r2SCAN meta-GGA run on Ge7Si [No. 8] finished: unit cell volume = 359.0 Å³, number of atoms in the cell = 16
DFT (PBEsol) run on K2Au3 [No. 71] finished: unit cell volume (Z = 2) = 262.5 Å³
DFT-LDA run on NbP [Fm-3m] finished: unit cell volume (Z = 4) = 124.5 Å³
DFT (PBEsol) run on Rb2AsOF5 [I4mm] finished: unit cell volume = 315.9 Å³, number of formula units Z = 2
DFT (PBEsol) run on NbCoAl [No. 38] finished: unit cell volume = 328.1 Å³, number of formula units Z = 8
r2SCAN+rVV10 run on TaNb4Te3S [No. 8] finished: unit cell volume = 366.7 Å³, number of formula units Z = 2
r2SCAN meta-GGA run on HgCdBeP3N7 [No. 160] finished: unit cell volume (hexagonal axes) = 429.8 Å³, number of atoms in the cell = 39
WC run on HfSiO4 [I-4m2] finished: unit cell volume (Z = 2) = 135.7 Å³
DFT (PBEsol) run on BaCa2GaO4F [No. 140] finished: unit cell volume = 483.6 Å³, number of formula units Z = 4
r2SCAN meta-GGA run on MgAl3O [P4/nmm] finished: unit cell volume (Z = 8) = 548.4 Å³
HSE06 hybrid DFT run on NbMoRh2Al4 [No. 115] finished: unit cell volume = 119.2 Å³, number of formula units Z = 1
DFT-LDA run on Co2SbAsS2 [P21] finished: unit cell volume = 176.7 Å³, number of formula units Z = 2
r2SCAN meta-GGA run on BaMg6Al3 [No. 14] finished: unit cell volume = 481.0 Å³, number of formula units Z = 2
r2SCAN meta-GGA run on PaSiB [No. 187] finished: unit cell volume = 45.36 Å³, number of atoms in the cell = 3
optB86b-vdW run on Pd3W4Se4S10 [No. 5] finished: unit cell volume = 849.2 Å³, number of formula units Z = 2
HSE06 hybrid DFT run on Th2ZrO6 [Cm] finished: unit cell volume (18 atoms) = 240.8 Å³, volume per atom = 13.38 Å³
MACE-MPA-0 (machine-learned potential) run on Hf3ZrTi4Al6 [No. 44] finished: unit cell volume = 500.8 Å³, number of formula units Z = 2, volume per atom = 17.89 Å³
r2SCAN meta-GGA run on Sr2IrPtN2 [No. 47] finished: unit cell volume (Z = 1) = 111.9 Å³
DFT-LDA run on Mg3As2 [Pn-3m] finished: unit cell volume = 230.9 Å³, number of formula units Z = 2
r2SCAN meta-GGA run on potassium tetrafluoroaurate [No. 9] finished: unit cell volume = 1480 Å³, number of formula units Z = 12
DFT (PBE) run on Na2MgIn3 [P4/mmm] finished: unit cell volume (Z = 1) = 155.9 Å³
HSE06 hybrid DFT run on CaTl2SnSe4 [No. 121] finished: unit cell volume (16 atoms) = 478.4 Å³
r2SCAN-L run on MgAuAs [No. 186] finished: unit cell volume = 119.6 Å³, number of formula units Z = 2
r2SCAN meta-GGA run on CaRhSn5 [No. 123] finished: unit cell volume (7 atoms) = 170.0 Å³